Computed values

compound & space group & method & hull distance [meV/atom] & E$_{coh}$ per atom [eV per atom] & N(E$_{F}$) [per eV per atom] & γ$_{band}$ [mJ/(mol K²)] & mass per unit volume [g/cm3] \\
\hline
monoclinic La$_{12}$Cu$_{10}$O$_{31}$ & C2, monoclinic & DFT-r2SCAN & 88 & 5.65 & 0.12 & 14.3 & 6.14 \\
cubic La$_{4}$MgIn$_{12}$ & Im-3m, cubic & DFT-r2SCAN & 11 & 3.28 & 0.62 & 25.0 & 7.09 \\